{"formula": "Li4IrO5", "sg": "I4/m", "xc": "r2SCAN meta-GGA", "density [g/cm³]": 5.78, "energy above competing phases [meV/atom]": 53, "cohesive energy [eV/atom]": 4.40}
{"formula": "orthorhombic LiAu3S2", "sg": "Pccm", "xc": "r2SCAN+rVV10", "density [g/cm³]": 8.77, "energy above competing phases [meV/atom]": 3}
{"formula": "monoclinic ThCoH4", "sg": "P2_1/m", "xc": "r2SCAN meta-GGA", "density [g/cm³]": 8.75, "energy above competing phases [meV/atom]": 20, "cohesive energy [eV/atom]": 3.77, "states at Fermi level [per eV per atom]": 0.06}
{"formula": "FeSi-type RuSi", "xc": "GGA-PBEsol", "density [g/cm³]": 8.313, "mean distance to the nearest neighbour [Å]": 2.380, "lattice constant a [Å]": 4.691, "mean distance from the Ru site to its 13 nearest neighbours [Å]": 2.683, "measured": "density = 8.3 g/cm³ (cubic, T^4), a = 4.7 Å (cubic, T^4)"}
{"formula": "BaInGaTe4", "sg": "P4/nbm", "xc": "r2SCAN+rVV10", "density [g/cm³]": 5.56, "cohesive energy [eV/atom]": 3.49}
{"formula": "orthorhombic Re6SiB2", "sg": "Pbcn", "xc": "r2SCAN meta-GGA", "density [g/cm³]": 17.65, "energy above competing phases [meV/atom]": 138, "cohesive energy [eV/atom]": 7.05, "states at Fermi level [per eV per atom]": 0.42}
{"formula": "rhombohedral ScTa4N5", "sg": "R-3m", "xc": "r2SCAN meta-GGA", "density [g/cm³]": 13.11, "energy above competing phases [meV/atom]": 76, "cohesive energy [eV/atom]": 7.47, "states at Fermi level [per eV per atom]": 0.10}
{"formula": "hexagonal Li3AgGe", "sg": "P6_3/mmc", "xc": "r2SCAN+rVV10", "density [g/cm³]": 3.93, "energy above competing phases [meV/atom]": 99, "cohesive energy [eV/atom]": 2.63, "states at Fermi level [per eV per atom]": 0.22}